DFT results

crystal	space group	case	functional	remark	result
CuGaSeS	I2_12_12_1	gallium-on-copper antisite defect (GaCu)	HSE06	further charges may be stable	(+2/0) charge transition level above the VBM 1.23 eV; (+2/0) charge transition level below the CBM 0.52 eV
KNaLaNbO5	P4/nmm	W on Nb's site	HSE06	-	(+1/0) charge transition level above the VBM 3.99 eV; donor ionization energy (+1/0) 1.07 eV
Cu3PSe4	I-42m	arsenic on the selenium site (AsSe)	r2SCAN with HSE06 band edges	-	acceptor ionization energy (0/-1) 0.21 eV; (0/-1) charge transition level below the CBM 0.74 eV
BaAg2O2	I4_1/amd	europium on the silver site (EuAg)	r2SCAN with HSE06 band edges	further charges may be stable	(+2/+1) charge transition level above the VBM 1.38 eV; (+2/+1) charge transition level below the CBM 1.68 eV; (+1/0) charge transition level above the VBM 2.91 eV; donor ionization energy (+1/0) 0.15 eV
La2Zn2O5	Pnma	chlorine on the oxygen site (ClO), 8d site (0.04, 0.64, 0.92)	HSE06	-	(+1/-1) charge transition level above the VBM 2.66 eV; (+1/-1) charge transition level below the CBM 0.74 eV
Ca2MgO3	P-3m1	calcium monovacancy (VCa)	HSE06	-	(-1/-2) charge transition level above the VBM 0.94 eV; (-1/-2) charge transition level below the CBM 4.79 eV
CdZnSe2	R3m	interstitial hydrogen atom (H_i)	r2SCAN+rVV10 with HSE06 band edges	-	(+1/-1) charge transition level above the VBM 1.31 eV; (+1/-1) charge transition level below the CBM 0.42 eV
Ga7AlP8	F-43m	silicon on the aluminum site (SiAl)	r2SCAN with HSE06 band edges	-	(+1/0) charge transition level above the VBM 2.23 eV; donor ionization energy (+1/0) 0.04 eV
BaAgScS3	Pnma	nitrogen on the sulfur site (NS), 4c position, (x, y, z) = (0.41, 0.25, 0.07)	DD-RSH-CAM	-	(+1/-1) charge transition level above the VBM 0.42 eV; (+1/-1) charge transition level below the CBM 1.91 eV
CuAl3As2Se2	P-4m2	selenium-on-arsenic antisite defect (SeAs)	r2SCAN with HSE06 band edges	further charges may be stable	(+1/-1) charge transition level above the VBM 1.94 eV; (+1/-1) charge transition level below the CBM 0.09 eV
SrGa2As2	P2/m	germanium on the arsenic site (GeAs), lattice site 2m, reduced coordinates (0.45, 0, 0.25)	r2SCAN with HSE06 band edges	-	acceptor ionization energy (0/-1) 0.01 eV; (0/-1) charge transition level below the CBM 0.81 eV
Ca(SCN)2	C2/c	silicon on the nitrogen site (SiN)	r2SCAN with HSE06 band edges	-	(+3/+2) charge transition level above the VBM 0.69 eV; (+3/+2) charge transition level below the CBM 3.90 eV; (+2/+1) charge transition level above the VBM 0.75 eV; (+2/+1) charge transition level below the CBM 3.84 eV; acceptor ionization energy (0/-1) 2.90 eV; (0/-1) charge transition level below the CBM 1.70 eV
AgSO3F	P2_1	cadmium on the silver site (CdAg), Wyckoff position 2a (0.21, 0.53, 0.22)	DD-RSH-CAM	-	(+1/-1) charge transition level above the VBM 5.68 eV; (+1/-1) charge transition level below the CBM 1.69 eV
monoclinic HfO2	P21/c	S on O's site next to interstitial Li	HSE06	some electrons of S_O–Li_i(0) may be the host's own; some electrons of S_O–Li_i(-1) may be the host's own; a level of S_O–Li_i may be missing	acceptor ionization energy (0/-1) 5.26 eV; (0/-1) charge transition level below the CBM 0.42 eV
AlV3O9	C2/c	silicon on the vanadium site (Si_V), at (0, 0.49, 0.25) on a 4e lattice site	r2SCAN with HSE06 band edges	further charges may be stable	acceptor ionization energy (0/-1) 1.77 eV; (0/-1) charge transition level below the CBM 2.12 eV
Rb3Ac2BiS6	C2/m	tin on the bismuth site (SnBi)	HSE06	-	(+1/-1) charge transition level above the VBM 1.58 eV; (+1/-1) charge transition level below the CBM 2.18 eV
AgIn2SbTe2	Cmc2_1	tellurium-on-antimony antisite defect (TeSb)	HSE06	-	(+1/0) charge transition level above the VBM 0.47 eV; donor ionization energy (+1/0) 0.00 eV
MgCd4Se5	I-4	interstitial selenium (Se_i)	HSE06	-	(+2/+1) charge transition level above the VBM 0.12 eV; (+2/+1) charge transition level below the CBM 1.82 eV; (+1/0) charge transition level above the VBM 0.34 eV; donor ionization energy (+1/0) 1.60 eV
ZnBe2Se3	Cc	selenium monovacancy (VSe), Wyckoff position 4a (0.14, 0.1, 0.39)	HSE06	further charges may be stable	(+2/0) charge transition level above the VBM 1.33 eV; (+2/0) charge transition level below the CBM 2.20 eV; (0/-2) charge transition level above the VBM 2.93 eV; (0/-2) charge transition level below the CBM 0.60 eV
Sr3BN3	P4/mmm	interstitial N	r2SCAN with HSE06 band edges	-	(+1/0) charge transition level above the VBM 0.55 eV; donor ionization energy (+1/0) 0.77 eV; acceptor ionization energy (0/-1) 0.74 eV; (0/-1) charge transition level below the CBM 0.58 eV
2H-SnS2	-	tin monovacancy (VSn)	HSE06	-	(+2/0) charge transition level above the VBM 1.18 eV; (+2/0) charge transition level below the CBM 1.22 eV; (0/-2) charge transition level above the VBM 2.23 eV; (0/-2) charge transition level below the CBM 0.17 eV
Zr3O3N2	Cmcm	carbon on the oxygen site (CO), 4c position, (x, y, z) = (0, 0.75, 0.25)	HSE06	further charges may be stable	(+4/+2) charge transition level above the VBM 1.86 eV; (+4/+2) charge transition level below the CBM 2.22 eV; (+2/-2) charge transition level above the VBM 1.96 eV; (+2/-2) charge transition level below the CBM 2.12 eV
HgCd3Te4	P-43m	cadmium monovacancy (VCd)	HSE06	-	(+2/0) charge transition level above the VBM 0.10 eV; (+2/0) charge transition level below the CBM 1.02 eV; (0/-2) charge transition level above the VBM 0.51 eV; (0/-2) charge transition level below the CBM 0.61 eV
tetragonal BaMoO4	-	niobium on the molybdenum site (NbMo)	HSE06	-	(+2/+1) charge transition level above the VBM 0.88 eV; (+2/+1) charge transition level below the CBM 4.71 eV; (+1/-1) charge transition level above the VBM 1.62 eV; (+1/-1) charge transition level below the CBM 3.97 eV